| Crystal | Symmetry | Theory | m_spin(Ru) [μB] |
|---|---|---|---|
| RuO2 | P42/mnm | vdW-DF-cx | 0.00 |